TlAg3Br2Cl6 (space group C2/m)
functional: r2SCAN+rVV10
Br-site μ_spin magnitude (incl. SOC): 0.17 μ_B

TlMnBr2F (space group P4/mmm)
functional: r2SCAN+U+rVV10
Mn-site μ_spin magnitude (incl. SOC): 4.06 μ_B